Calculated properties

With DFT-PBEsol, we obtain for SnHgS2 (P3m1) (+1.5% uniaxial strain along [11-20]) (remark: doubtful: it relaxed to a cell whose proportions differ from the given one's by over 8%) a wavenumber of the lowest-lying optical phonon at the Brillouin zone centre (negative if imaginary) of 19.05 cm⁻¹. Calculations on AuAgPt2 (P2/m, no. 10) (+2% (001) biaxial strain, out-of-plane dimension fixed) with EAM (force field) yield a wavenumber of the lowest-lying optical phonon at the Brillouin zone centre (negative if imaginary) of 33.27 cm⁻¹. With PET-MAD-S 1.6+D3(BJ) (machine-learned potential), we obtain for Hf2SnSe6 (P-3m1) (+1.5% biaxial strain in the (0001) plane) a wavenumber of the lowest-lying optical phonon at the Brillouin zone centre (negative if imaginary) of 16.79 cm⁻¹. With rVV10, we obtain for Sn3SSe3Te2 (P3m1) a wavenumber of the lowest-lying optical phonon at the Brillouin zone centre (negative if imaginary) of 18.41 cm⁻¹. Calculations on Ta2WO8 (Cm) (+1.5% biaxial strain in the (001) plane) with DFT-PBEsol yield a wavenumber of the lowest-lying optical phonon at the Brillouin zone centre (negative if imaginary) of -243.8 cm⁻¹. Calculations on Cr2CoGe (P4/mmm) with DFT-r2SCAN yield a wavenumber of the lowest-lying optical phonon at the Brillouin zone centre (negative if imaginary) of 130.2 cm⁻¹. With MACE-MPA-0 (machine-learned potential), we obtain for Al2Mn2Si (P-3m1, no. 164) a wavenumber of the lowest-lying optical phonon at the Brillouin zone centre (negative if imaginary) of 110.2 cm⁻¹. Calculations on B2 NiAl (Pm-3m) (+2.25% shear strain between [001] and [110]) with DFT-r2SCAN yield a wavenumber of the lowest-lying optical phonon at the Brillouin zone centre (negative if imaginary) of 294.3 cm⁻¹.